Simulation summary

SrNi2Sn intermetallic (Pmma, #51) by r²SCAN -> N_4d(E_F) of Sr in states/(eV·Sr atom) 0.34, N_3d(E_F) of Ni in states/(eV·Ni atom) 0.87, N_5s(E_F) of Sn in states/(eV·Sn atom) 0.047, N_5p(E_F) of Sn in states/(eV·Sn atom) 0.70
Ba2Sr3Ca4 (C2/m) by r²SCAN -> N_5d(E_F) of Ba in states/(eV·Ba atom) 1.46, N_4d(E_F) of Sr in states/(eV·Sr atom) 1.13, N_3d(E_F) of Ca in states/(eV·Ca atom) 0.72
Y4GaSeS2 (P2/m, #10) by r²SCAN -> N_4d(E_F) of Y in states/(eV·Y atom) 0.56, N_4s(E_F) of Ga in states/(eV·Ga atom) 0.004, N_4p(E_F) of Ga in states/(eV·Ga atom) 0.41, N_4p(E_F) of Se in states/(eV·Se atom) 0.067, N_3p(E_F) of S in states/(eV·S atom) 0.061
SrCa2Pt2 intermetallic (Cmc21, #36) by r²SCAN -> N_4d(E_F) of Sr in states/(eV·Sr atom) 0.19, N_3d(E_F) of Ca in states/(eV·Ca atom) 0.16, N_5d(E_F) of Pt in states/(eV·Pt atom) 0.053
Ti2TaPd intermetallic (P4/mmm, #123) by r²SCAN -> N_3d(E_F) of Ti in states/(eV·Ti atom) 0.87, N_5d(E_F) of Ta in states/(eV·Ta atom) 0.81, N_4d(E_F) of Pd in states/(eV·Pd atom) 0.19
AgFeO3 (R-3) by r2SCAN+U -> N_4d(E_F) of Ag in states/(eV·Ag atom) 0.12, N_3d(E_F) of Fe in states/(eV·Fe atom) 0.085, N_2p(E_F) of O in states/(eV·O atom) 0.16
Y6Ag5Sn (Immm) by r²SCAN -> N_4d(E_F) of Y in states/(eV·Y atom) 0.82, N_4d(E_F) of Ag in states/(eV·Ag atom) 0.056, N_5s(E_F) of Sn in states/(eV·Sn atom) 0.017, N_5p(E_F) of Sn in states/(eV·Sn atom) 0.33
HfTa4Nb (P-3m1) by r²SCAN -> N_5d(E_F) of Hf in states/(eV·Hf atom) 1.14, N_5d(E_F) of Ta in states/(eV·Ta atom) 1.15, N_4d(E_F) of Nb in states/(eV·Nb atom) 1.14
Ag2Zn8Al intermetallic (C2/m, #12) by r²SCAN -> N_4d(E_F) of Ag in states/(eV·Ag atom) 0.051, N_3d(E_F) of Zn in states/(eV·Zn atom) 0.009, N_3p(E_F) of Al in states/(eV·Al atom) 0.32
Sc7Ru3 intermetallic (C2/m, #12) by r²SCAN -> N_3d(E_F) of Sc in states/(eV·Sc atom) 0.77, N_4d(E_F) of Ru in states/(eV·Ru atom) 0.34
scandium titanium nickel silicide ScTiNiSi2 (C2/m, #12) by r²SCAN -> N_3d(E_F) of Sc in states/(eV·Sc atom) 0.44, N_3d(E_F) of Ti in states/(eV·Ti atom) 0.90, N_3d(E_F) of Ni in states/(eV·Ni atom) 0.43, N_3p(E_F) of Si in states/(eV·Si atom) 0.18
SrRh3 intermetallic (R-3m, #166) by r²SCAN -> N_4d(E_F) of Sr in states/(eV·Sr atom) 0.21, N_4d(E_F) of Rh in states/(eV·Rh atom) 1.18